First-principles data

[DFT-r2SCAN] NbFeNi2 in P4/mmm: magnetic moment = 0.91 μB per formula unit